First-principles data

According to DFT-r2SCAN, LSO (Lu2SiO5) (calculated at 300 K) has a cubic forces at classical thermal displacements percent of harmonic of 14, a four phonon percent of heat carrying phonons scattering of 8 and a tunnelling percent of conductivity of 11. According to r2SCAN+rVV10, ordered In0.25Al0.75Te (P6_3mc) (calculated at 600 K) has a cubic forces at classical thermal displacements percent of harmonic of 26, a four phonon percent of heat carrying phonons scattering of 23 and a tunnelling percent of conductivity of 1. At the DFT-r2SCAN level, As1 H2 Sc1 Sr1 (Cmcm) (calculated at 300 K) shows a cubic forces at classical thermal displacements percent of harmonic of 19, a four phonon percent of heat carrying phonons scattering of 8 and a tunnelling percent of conductivity of 1. According to DFT-r2SCAN, Cl1 O4 Sb3 (P2/c) (calculated at 300 K) has a cubic forces at classical thermal displacements percent of harmonic of 16, a four phonon percent of heat carrying phonons scattering of 16 and a tunnelling percent of conductivity of 25. According to DFT-r2SCAN, Ca1 O4 Rh2 (Pnma) (calculated at 600 K) has a cubic forces at classical thermal displacements percent of harmonic of 19, a four phonon percent of heat carrying phonons scattering of 25 and a tunnelling percent of conductivity of 10. At the DFT-r2SCAN level, half-Heusler TiIrSb (calculated at 600 K) shows a cubic forces at classical thermal displacements percent of harmonic of 19, a four phonon percent of heat carrying phonons scattering of 7 and a tunnelling percent of conductivity of 1. At the r2SCAN+rVV10 level, Al1 P3 Sr3 (Pnma) (calculated at 300 K) shows a cubic forces at classical thermal displacements percent of harmonic of 18, a four phonon percent of heat carrying phonons scattering of 4 and a tunnelling percent of conductivity of 7. At the DFT-r2SCAN level, Al2 O7 Sb2 Sr1 (R32) (calculated at 300 K) shows a cubic forces at classical thermal displacements percent of harmonic of 16, a four phonon percent of heat carrying phonons scattering of 10 and a tunnelling percent of conductivity of 4. At the r2SCAN+rVV10 level, In4As3P (P-43m) (at 600 K) shows a cubic forces at classical thermal displacements percent of harmonic of 25, a four phonon percent of heat carrying phonons scattering of 43 and a tunnelling percent of conductivity of 2. According to DFT-r2SCAN, Pr2SiO4(CN2) (P-1) (at 300 K) has a cubic forces at classical thermal displacements percent of harmonic of 15, a four phonon percent of heat carrying phonons scattering of 26 and a tunnelling percent of conductivity of 17. At the DFT-r2SCAN level, Al2 C1 N1 O1 Sc1 (R-3m) (calculated at 600 K) shows a cubic forces at classical thermal displacements percent of harmonic of 19, a four phonon percent of heat carrying phonons scattering of 7 and a tunnelling percent of conductivity of 5. According to DFT-r2SCAN, Gd3YO6 (R-3) (at 300 K) has a cubic forces at classical thermal displacements percent of harmonic of 14, a four phonon percent of heat carrying phonons scattering of 3 and a tunnelling percent of conductivity of 4. According to DFT-r2SCAN, O7 S2 Zn1 (P-1) (calculated at 300 K) has a cubic forces at classical thermal displacements percent of harmonic of 12. According to DFT-r2SCAN, As4 Ga4 S1 Zn1 (R3m) (calculated at 600 K) has a cubic forces at classical thermal displacements percent of harmonic of 24, a four phonon percent of heat carrying phonons scattering of 17 and a tunnelling percent of conductivity of 3. According to DFT-r2SCAN, Na4BeAlSi4O12Cl (I-4) (at 300 K) has a cubic forces at classical thermal displacements percent of harmonic of 15, a four phonon percent of heat carrying phonons scattering of 15 and a tunnelling percent of conductivity of 14. At the DFT-r2SCAN level, double perovskite Ba2MgTeO6 (calculated at 300 K) shows a cubic forces at classical thermal displacements percent of harmonic of 15, a four phonon percent of heat carrying phonons scattering of 6 and a tunnelling percent of conductivity of 3. According to r2SCAN+rVV10, Cd1 Cl2 (R-3m) (calculated at 300 K) has a cubic forces at classical thermal displacements percent of harmonic of 25, a four phonon percent of heat carrying phonons scattering of 14 and a tunnelling percent of conductivity of 5. According to r2SCAN+rVV10, La3 Rb4 S8 Y1 (R-3m) (calculated at 300 K) has a cubic forces at classical thermal displacements percent of harmonic of 19 and a four phonon percent of heat carrying phonons scattering of 7. According to DFT-r2SCAN, Ga2 O6 Sr3 (I4/mmm) (calculated at 600 K) has a cubic forces at classical thermal displacements percent of harmonic of 23, a four phonon percent of heat carrying phonons scattering of 13 and a tunnelling percent of conductivity of 23. At the DFT-r2SCAN level, Cu3ScO6 (Cmmm) (at 300 K) shows a cubic forces at classical thermal displacements percent of harmonic of 16, a four phonon percent of heat carrying phonons scattering of 11 and a tunnelling percent of conductivity of 4. At the r2SCAN+U level, F1 Mn1 O1 (Imma) (calculated at 300 K) shows a cubic forces at classical thermal displacements percent of harmonic of 17, a four phonon percent of heat carrying phonons scattering of 14 and a tunnelling percent of conductivity of 3. According to r2SCAN+U, C2 Li1 Mn1 O6 (P-1) (calculated at 300 K) has a cubic forces at classical thermal displacements percent of harmonic of 13 and a four phonon percent of heat carrying phonons scattering of 19. According to DFT-r2SCAN, Cu1 F1 Nb1 O3 (P-1) (calculated at 600 K) has a cubic forces at classical thermal displacements percent of harmonic of 21, a four phonon percent of heat carrying phonons scattering of 16 and a tunnelling percent of conductivity of 17. According to r2SCAN+U, Mn1 O6 Sr2 W1 (P2_1/c) (calculated at 300 K) has a cubic forces at classical thermal displacements percent of harmonic of 16, a four phonon percent of heat carrying phonons scattering of 11 and a tunnelling percent of conductivity of 16.